DFT results

Q: What does r²SCAN give for Ac2Be2SiO7 [P-42_1m]?
A: The heat of formation is -3.4 eV/atom.

Q: What does r²SCAN+rVV10 give for Rb2Pb2S3 [C2/c]?
A: The heat of formation is -1.0 eV/atom.